Computed values

At the DFT-r2SCAN level, Ga₂Hf (Imma, no. 74) shows a principal EFG component Vzz at the Hf site of -10.8 ×10²¹ V/m², a ηQ(Hf) of 0.05, a modulus of the hafnium nuclear quadrupole coupling e²Qq/h of 881 MHz, a highest-frequency Hf NQR line of 189 MHz, a principal EFG component Vzz at the Ga site of 5.96 ×10²¹ V/m² and a ηQ(Ga) of 0.00.
At the r2SCAN+rVV10 level, GeSb₄Te₄ (P-3m1, no. 164) shows a principal EFG component Vzz at the Ge site of 0.68 ×10²¹ V/m², a ηQ(Ge) of 0.00, a modulus of the germanium nuclear quadrupole coupling e²Qq/h of 3.21 MHz and a highest-frequency Ge NQR line of 0.535 MHz.
According to DFT-r2SCAN, CoIr₂Si (Cmcm, no. 63) has a principal EFG component Vzz at the Co site of 4.90 ×10²¹ V/m², a modulus of the cobalt nuclear quadrupole coupling e²Qq/h of 49.7 MHz, a highest-frequency Co NQR line of 10.6 MHz, a principal EFG component Vzz at the Si site of 3.41 ×10²¹ V/m² and a ηQ(Si) of 0.96.
According to DFT-r2SCAN, SrSeF₆ (R-3m, no. 166) has a principal EFG component Vzz at the Sr site of 2.76 ×10²¹ V/m², a ηQ(Sr) of 0.00, a modulus of the strontium nuclear quadrupole coupling e²Qq/h of 20.4 MHz, a highest-frequency Sr NQR line of 3.40 MHz, a principal EFG component Vzz at the Se site of 0.34 ×10²¹ V/m² and a ηQ(Se) of 0.01.
At the r2SCAN+rVV10 level, HfNaKCl₆ (P-31c, no. 163) shows a principal EFG component Vzz at the Cl site of 6.59 ×10²¹ V/m², a ηQ(Cl) of 0.21, a modulus of the chlorine nuclear quadrupole coupling e²Qq/h of 13.0 MHz and a highest-frequency Cl NQR line of 6.55 MHz.
According to DFT-r2SCAN, orthorhombic TiSm₂O₅ has a principal EFG component Vzz at the Ti site of -4.93 ×10²¹ V/m², a ηQ(Ti) of 0.13, a modulus of the titanium nuclear quadrupole coupling e²Qq/h of 29.4 MHz and a highest-frequency Ti NQR line of 6.29 MHz.
According to DFT-r2SCAN, CoLa₃Sr (Cmmm, no. 65) has a principal EFG component Vzz at the Sr site of -1.97 ×10²¹ V/m², a ηQ(Sr) of 0.21, a modulus of the strontium nuclear quadrupole coupling e²Qq/h of 14.5 MHz, a highest-frequency Sr NQR line of 2.41 MHz, a principal EFG component Vzz at the Co site of 2.15 ×10²¹ V/m² and a ηQ(Co) of 0.72.
According to DFT-r2SCAN, In₄Ni₄Ba₃ (I-43m, no. 217) has a principal EFG component Vzz at the Ba site of -17.3 ×10²¹ V/m², a ηQ(Ba) of 0.00, a modulus of the barium nuclear quadrupole coupling e²Qq/h of 98.5 MHz, a highest-frequency Ba NQR line of 49.2 MHz, a principal EFG component Vzz at the Ni site of -0.39 ×10²¹ V/m² and a ηQ(Ni) of 0.00.